Crystal	Symmetry	System	Functional	Result
Cu2CdSnTe2Se2	Fmm2	-	r²SCAN+rVV10	cell volume per atom 26.9 A^3/atom
cubic perovskite SrNbO3	-	-	r2SCAN meta-GGA	450 nm reflectance 6 %; 550 nm reflectance 23 %; 633 nm reflectance 83 %; 650 nm reflectance 85 %
Ta3Nb2W5(110) slab	P2/m	thickness t = 7.1 Å	optPBE-vdW	work function Φ 4.18 eV
PtTe	R-3m	-	r²SCAN+rVV10	imaginary part of the interband dielectric function at 0.5 eV 29; imaginary part of the interband dielectric function at 0.75 eV 21; imaginary part of the interband dielectric function at 1 eV 21; imaginary part of the interband dielectric function at 1.25 eV 23; imaginary part of the interband dielectric function at 1.5 eV 21; imaginary part of the interband dielectric function at 2 eV 25